r²SCAN+rVV10, quasi-harmonic to first order, at constant pressure, with the electrons' part, if any predicts that CsAsS3 (C2/m) has a r2SCAN isobaric heat capacity at 300 K of 119.0 J/(mol K).
r²SCAN, quasi-harmonic to first order, at constant pressure, with the electrons' part, if any predicts that ScTi₄Se₈ (No. 5) has a r2SCAN isobaric heat capacity at 300 K of 311 J/(mol K).
r²SCAN, quasi-harmonic to first order, at constant pressure, with the electrons' part, if any gives Zn2PdO3 (P-4m2) a r2SCAN isobaric heat capacity at 300 K of 119.4 J/(mol K).
r²SCAN, quasi-harmonic to first order, at constant pressure, with the electrons' part, if any gives AlWO₄ (No. 12) a r2SCAN isobaric heat capacity at 300 K of 103.2 J/(mol K).
r²SCAN, quasi-harmonic to first order, at constant pressure, with the electrons' part, if any predicts that ZrTaSiBO₈ (No. 119) has a r2SCAN isobaric heat capacity at 300 K of 194 J/(mol K).
r²SCAN+rVV10, quasi-harmonic to first order, at constant pressure, with the electrons' part, if any predicts that Na₅Nd₃Bi₂O₁₀ (No. 2) has a r2SCAN isobaric heat capacity at 300 K of 436 J/(mol K).
r²SCAN+rVV10, quasi-harmonic to first order, at constant pressure, with the electrons' part, if any predicts that ScGa₃S₆ (No. 157) has a r2SCAN isobaric heat capacity at 300 K of 223 J/(mol K).
r²SCAN+rVV10, quasi-harmonic to first order, at constant pressure, with the electrons' part, if any predicts that GaSn₂Bi (No. 122) has a r2SCAN isobaric heat capacity at 300 K of 97.2 J/(mol K).
r²SCAN, quasi-harmonic to first order, at constant pressure, with the electrons' part, if any predicts that BaSrLa4Be2O10 (P21) has a r2SCAN isobaric heat capacity at 300 K of 367 J/(mol K).
r²SCAN, quasi-harmonic to first order, at constant pressure, with the electrons' part, if any gives Ir₂OsO₆ (No. 136) a r2SCAN isobaric heat capacity at 300 K of 157.5 J/(mol K).
r²SCAN, quasi-harmonic to first order, at constant pressure, with the electrons' part, if any gives calcite-type indium borate (InBO3) a r2SCAN isobaric heat capacity at 300 K of 80.0 J/(mol K).
r²SCAN, quasi-harmonic to first order, at constant pressure, with the electrons' part, if any predicts that PdPb (No. 194) has a r2SCAN isobaric heat capacity at 300 K of 51.0 J/(mol K).